First-principles data

* orthorhombic LaScO3 (space group Pnma), O vacancy, site 4c at 0.47 0.25 0.6: r²SCAN with HSE06 band edges (remark: further charges may be stable) unpaired electron count at charge +2 0.00, unpaired electron count at charge +1 1, unpaired electron count at charge 0 0.00